Calculated properties

Compound; Symmetry; Case; Theory; Remark; Result
SrCaLaBiO6; Pc; -; r²SCAN; -; "largest longitudinal e 0.29 C/m²; largest longitudinal d 2.4 pC/N; largest shear d 3.9 pC/N; size of hydrostatic d 1.4 pC/N; largest longitudinal g 13.5 mV m/N; largest thickness coupling k2 0.3 %"
Li2CeThTe4; P2/m; -; r²SCAN+rVV10; -; states at the Fermi level 0.55 per eV per atom
W2NiB2; Immm; electrons; HSE06 + SOC; -; "highest power factor over relaxation time (300 K) 17 ×10¹⁰ W/(m K² s); highest power factor over relaxation time (600 K) 28 ×10¹⁰ W/(m K² s); highest power factor over relaxation time (900 K) 24 ×10¹⁰ W/(m K² s)"
EuHfF7; P21; -; HSE06; -; theoretical least direct gap 5.12 eV
Ti2O(PO4)2; P-1; point defect Nd_Ti, site multiplicity 2, Wyckoff letter i, coordinates 0.28, 0.77, 0.15; r²SCAN with HSE06 band edges; further charges may be stable; "zero phonon line (electron capture at charge 0) 3.24 eV; relaxation energy (electron capture at charge 0) 1.36 eV; mean phonon energy (electron capture at charge 0) 84 meV; lower bound on the Huang Rhys factor (electron capture at charge 0) 16.2; classical barrier to nonradiative capture (electron capture at charge 0) 0.65 eV; emission peak if radiative (electron capture at charge 0) 1.88 eV"
PrTaO4; P21/c; -; r²SCAN; 4f levels left out; "energy above hull 14 meV/atom; density 7.94 g/cm³; formation energy with spin-orbit coupling -3.441 eV/atom"
PbGe13Si2; P3m1; -; PET-OMAD-S (machine-learned potential); -; volume 23.3 Å³/atom
TaMo7; P4/mmm; -; MACE-MPA-0 (machine-learned potential); -; bulk modulus 309 GPa
YTiSi; P4/nmm; -; OFR2; -; volume 20.2 Å³/atom
Al2WO6; P-31m; free carriers (electrons); r²SCAN + SOC; -; "Seebeck coefficient at 600 K (doping 1e+18 per cm³) -809 μV/K; Seebeck coefficient at 600 K (doping 1e+19 per cm³) -611 μV/K; Seebeck coefficient at 600 K (doping 1e+20 per cm³) -413 μV/K; Seebeck coefficient at 600 K (doping 1e+21 per cm³) -217 μV/K"
beta-Al2TiO5(1 0 0); Cmcm; outermost layer Al2TiO5, subsurface Al2TiO5, from the bulk band edges; HSE06; -; surface ionization energy 7.47 eV
La5PtZn2; Pbam; -; r²SCAN; -; volume 29.0 Å³/atom
Zn14GaAl; P4/mmm; -; r²SCAN; -; "unscreened plasma energy of free electrons 10.60 eV; lowest plasmon 12.56 eV; plasmonic quality −ε1/ε2 at 633 nm 7.9; sunlight absorbed by an opaque piece 8 %; daylight through a 10 nm film 25 %; width of hyperbolic range 0.00 eV"
Ba8Au5Ge; I-4; -; r²SCAN; -; theoretical band gap 0.00 eV
NiGaSe2; Pmm2; -; r²SCAN; -; volume 20.8 Å³/atom
ScV2Pt9; P4/mmm; -; r²SCAN; -; formation energy -0.72 eV/atom
Ni2InO4; Fd-3m; -; HSE06; -; sizes of the largest moments within atomic spheres (Ni) 1.47 μB
La6Ga2Sn; Immm; -; r²SCAN; -; Curie Weiss temperature 10 K
La2WN4; Fddd; -; r²SCAN; -; "gap slope with pressure 5.4 meV/GPa; theoretical gap slope with log volume -0.63 eV; theoretical least direct gap slope with log volume -1.25 eV; hydrostatic bulk modulus 117 GPa"
YIrGe2; Immm; neutral point defect V_Ge, under Ge-rich conditions, 4i site with fractional coordinates 0, 0, 0.42; r²SCAN; -; "unrelaxed formation energy 2.65 eV; change of net moment 0.0 μB"
Pd2Cu3Zn4; C2/m; -; r²SCAN; -; "interband ε2 (0.5 eV) 46; interband ε2 (0.75 eV) 23; interband ε2 (1 eV) 23; interband ε2 (1.25 eV) 17; interband ε2 (1.5 eV) 15; interband ε2 (2 eV) 5.2"
Na2AgSb; Cmcm; evaluated at temperature T = 300 K; r²SCAN+rVV10; -; "frequency below which heat is carried (50%) 32 cm-1; frequency below which heat is carried (90%) 97 cm-1"
C3H8MgN2O6; P212121; -; r²SCAN+rVV10; -; "mean Bader basin volume (N) 13.8 Å³; mean Bader basin volume (H) 4.3 Å³; mean Bader basin volume (Mg) 4.6 Å³; mean Bader basin volume (C) 6.3 Å³; mean Bader basin volume (O) 16.4 Å³"
ScIn(PO4)2(3 1 0); I-4m2; outermost layer O (out of InPO2), subsurface O, O, ScP and O, from the bulk band edges; r²SCAN; -; surface electron affinity 3.70 eV
Y2OSe2; Pnma; -; r²SCAN + SOC; -; "valence spin splitting 0.00 meV; valence spin splitting coefficient α 0.00 eV Å; conduction spin splitting 0.00 meV; conduction spin splitting coefficient α 0.00 eV Å"
KAgF3; Pnma; -; r²SCAN; -; distance to the next valence band of its spin 0.56 eV
SiH3F2NOS; P-1; 0.5 GPa; B1WC; -; theoretical band gap 7.02 eV
Au2SnS3; Cmc21; p-type transport; HSE06 + SOC; -; "Seebeck coefficient at 600 K (doping 1e+18 per cm³) 564 μV/K; Seebeck coefficient at 600 K (doping 1e+19 per cm³) 367 μV/K; Seebeck coefficient at 600 K (doping 1e+20 per cm³) 183 μV/K; Seebeck coefficient at 600 K (doping 1e+21 per cm³) 61 μV/K"
Ra2OsO4; I4/mmm; -; r²SCAN; -; Curie Weiss temperature 77 K
rhombohedral Sb2Te3(0001); R-3m; outermost layer Te, subsurface Sb; r²SCAN+rVV10; -; surface energy 0.16 J/m2
quartz (SiO2); P3221; V_Si-F_O associate; PBE0; "F_O–v_Si(-3) may not be converged; the host may rearrange around v_Si(-2)"; binding energy (positive if they attract) (F_O(-1) + v_Si(-2) → F_O–v_Si(-3)) 6.05 eV
Ir2CoNi; C2/m; +1.5% axial strain in the [100] direction; HSE06; -; "density of states within about 0.2 eV of the Fermi level 0.415 states/eV per atom; spin polarisation near the Fermi level -23.54 %; largest spin moment on one atom 2.391 μB; energy relative to the unstrained cell 3.910 meV/atom; uniaxial stress, positive in tension 6.152 GPa"